{"formula": "RhCuF6", "sg": "Cm", "xc": "hybrid DFT (HSE06)", "net magnetic moment [μB per atom]": 0.25}
{"formula": "Ag8InAl6MoF32", "sg": "P-1", "xc": "hybrid DFT (HSE06)", "calculated band gap [eV]": 2.48}
{"formula": "CsTiO6Cl", "sg": "P312", "case": "+1.2% biaxial strain in the (0001) plane", "xc": "DFT (PBEsol)", "energy relative to the unstrained cell [meV/atom]": 3.256, "mean in-plane stress, positive in tension [GPa]": 2.812}
{"formula": "ZrRhP", "sg": "Pnma", "xc": "r2SCAN+SOC", "remark": "The undoped crystal's own electrons and holes change the coefficient by 10 μV/K or more up to 10²¹ per cm³ at 300 K, up to 10²¹ at 600 K and up to 10²¹ at 900 K, and the second set's often at heavier doping and lower temperature too. Those values, of which some even have their sign reversed, hang on the overlap, and on giving electrons and holes the same relaxation time. r2SCAN can close a real gap. HSE06 gives these bands no gap", "undoped Seebeck coefficient with scattering by density of states (300 K) [μV/K]": -57, "undoped Seebeck coefficient with scattering by density of states (600 K) [μV/K]": -52, "undoped Seebeck coefficient with scattering by density of states (900 K) [μV/K]": -46}
{"formula": "thoreaulite (SnTa2O6)", "case": "interstitial oxygen, under the most favorable growth conditions for the defect", "xc": "r2SCAN with HSE06 band edges", "remark": "further charges may be stable", "formation energy with Fermi level at valence band top (charge 0) [eV]": 2.13, "formation energy with Fermi level at valence band top (charge -2) [eV]": 5.29}
{"formula": "Rb3Sb2Br9", "sg": "P-3m1", "xc": "r2SCAN+rVV10", "remark": "has imaginary modes", "most imaginary phonon frequency [cm-1]": -29, "highest phonon frequency [cm-1]": 216}
{"formula": "Ca6Al2Sb", "sg": "Immm", "xc": "DFT (r2SCAN)", "permittivity at 633 nm (ε1)": -0.01, "permittivity at 633 nm (ε2)": 11}
{"formula": "C10H8Cl2O4", "sg": "P-1", "xc": "r2SCAN+rVV10", "mean electron effective mass [electron masses]": 12.00}